Simulation summary

r2SCAN+rVV10 gives tetragonal UNSe (space group P4/nmm) a volume of the unit cell of 102.5 Å³ and a number of formula units Z of 2.
r2SCAN+rVV10 gives Na2Zn2Al7P9 (space group Imm2) a volume of the unit cell (40 atoms) of 821.2 Å³.
WC gives CsHS3 (space group P21) a volume of the unit cell (Z = 2) of 266.7 Å³.
MACE-MPA-0 (machine-learned potential) gives hexagonal VFeSb (space group P6_3/mmc) a volume of the unit cell (Z = 2) of 87.99 Å³.
PBEsol gives Ag5PdAl9 (space group R3) a volume of the unit cell (hexagonal axes) of 770.0 Å³ and a number of atoms in the cell of 45.
PBE gives Hf3Zr2N5 (space group R-3m) a volume of the unit cell (hexagonal axes) of 357.3 Å³, a number of formula units Z of 3 and a volume per atom of 11.91 Å³.
r²SCAN gives rhombohedral Co4Ni3 (space group R-3m) a volume of the unit cell (hexagonal axes, 21 atoms) of 222.8 Å³.
PET-OMAD-S (machine-learned potential) gives rhombohedral Ge9C5 (space group R3m) a volume of the unit cell (hexagonal axes, Z = 3) of 607.4 Å³.
r²SCAN gives In2Ga2AsSb3 (space group Pmm2) a volume of the unit cell (8 atoms) of 242.4 Å³ and a volume per atom of 30.30 Å³.
LDA gives trigonal SiGe (space group P3m1) a volume of the unit cell of 250.0 Å³ and a number of atoms in the cell of 12.
SOGGA11 predicts that tetragonal Ta3W2Ru (space group P4/mmm) has a volume of the unit cell of 100.9 Å³ and a number of formula units Z of 1.
HSE06 predicts that orthorhombic BaEu2ZnO5 (space group Pnma) has a volume of the unit cell of 518.8 Å³, a number of formula units Z of 4 and a volume per atom of 14.41 Å³.
SCAN predicts that cubic PdCu4Bi (space group F-43m) has a volume of the unit cell of 343.5 Å³, a number of atoms in the cell of 24 and a volume per atom of 14.31 Å³.
r²SCAN gives orthorhombic RhTi6N4 (space group Cmcm) a volume of the unit cell of 494.6 Å³ and a number of formula units Z of 4.
HSE06 predicts that tetragonal CdHgZn2S4 (space group I-4) has a volume of the unit cell of 361.9 Å³, a number of formula units Z of 2 and a volume per atom of 22.62 Å³.
r²SCAN gives MgRh14Cu (space group P4/mmm) a volume of the unit cell of 219.8 Å³, a number of formula units Z of 1 and a volume per atom of 13.74 Å³.
LDA predicts that hexagonal PuSb (space group P6_3/mmc) has a volume of the unit cell (4 atoms) of 115.3 Å³.
PBEsol predicts that WMn2GaB4 (space group Pmmm) has a volume of the unit cell of 72.43 Å³ and a number of atoms in the cell of 8.
r²SCAN gives hexagonal Nb3C2N (space group P6_3/mmc) a volume of the unit cell (12 atoms) of 134.4 Å³.
rev-vdW-DF2 predicts that tetragonal Cu2Al3 (space group I4/mmm) has a volume of the unit cell (Z = 2) of 140.9 Å³ and a volume per atom of 14.09 Å³.
PBEsol gives orthorhombic Ni6TaSb (space group Cmmm) a volume of the unit cell (Z = 2) of 194.1 Å³.
r²SCAN gives zinc-blende ZnSe (space group F-43m) a volume of the unit cell of 182.0 Å³ and a number of formula units Z of 4.
SevenNet-0 (machine-learned potential) predicts that monoclinic LiSbSe2 (space group Cm) (remark: doubtful) has a volume of the unit cell of 193.3 Å³, a number of atoms in the cell of 8 and a volume per atom of 24.16 Å³.
r²SCAN predicts that tetragonal BaIr2Sn2 (space group P4/nmm) has a volume of the unit cell (Z = 2) of 232.7 Å³.